We ran GGA-PBEsol on orthorhombic HgPb3S3Se (space group Pmmm) (remark: without LO-TO splitting) and found that its top optical phonon is 200 cm⁻¹.
We ran r²SCAN on rhombohedral Bi2ZnPdO6 (space group R3) (remark: without LO-TO splitting) and found that its top optical phonon is 612 cm⁻¹.
When tetragonal ZrNi2P2 (space group I4/mmm) ((100) in-plane biaxial strain of -0.5%) is calculated with CHGNet 0.3.0 (machine-learned potential) (remark: without LO-TO splitting), the top optical phonon is 324 cm⁻¹.
We ran MACE-MPA-0 (machine-learned potential) on hexagonal Zr3ZnGa3Ge2 (space group P-62m) (remark: without LO-TO splitting) and found that its top optical phonon is 228 cm⁻¹.